DFT results

| Compound | Symmetry | Theory | Calculated minimum direct energy gap [eV] |
|---|---|---|---|
| PuSeF | P21/m | HSE06 hybrid DFT | 1.93 |